[r2SCAN+U] trigonal Mn3CdSb4O14 (space group P3_121): unit cell volume (66 atoms) = 797.9 Å³
[AM05] tetragonal In2CaTe4 (space group I422): unit cell volume (14 atoms) = 469.5 Å³, volume per atom = 33.53 Å³
[SOGGA] tetragonal In2CuSbSe2 (space group I-4m2): cell volume (Z = 2) = 324.8 Å³
[PET-MAD-S 1.6 (machine-learned potential)] trigonal RhLiRb2Cl6 (space group P-3m1): conventional cell volume (Z = 1) = 253.1 Å³
[r²SCAN] monoclinic SrGe5Te6 (space group C2/m): volume of the conventional unit cell (24 atoms) = 702.4 Å³
[PBEsol] cubic Zr2SrBaO6 (space group Fm-3m): volume of the conventional unit cell = 575.4 Å³, number of atoms in the cell = 40
[PBEsol] tetragonal TiZrHf2O8 (space group I-4): cell volume = 257.8 Å³, number of atoms in the cell = 24
[r2SCAN+rVV10] hexagonal In5Sr (space group P6/mmm): unit-cell volume (6 atoms) = 162.7 Å³
[PBEsol] tetragonal Pt2USi2 (space group I4/mmm): volume of the unit cell = 164.6 Å³, number of atoms in the cell = 10, volume per atom = 16.46 Å³
[PET-OMAD-S (machine-learned potential)] Hf2TaAlC4 (space group Pmmm): unit cell volume = 91.27 Å³, number of formula units Z = 1, volume per atom = 11.41 Å³
[r2SCAN+rVV10] monoclinic BiOS (space group P2): unit cell volume (Z = 24) = 1412 Å³, volume per atom = 19.61 Å³
[r²SCAN] orthorhombic VGaInO4 (space group Imma): cell volume V = 322.6 Å³, number of atoms in the cell = 28, volume per atom = 11.52 Å³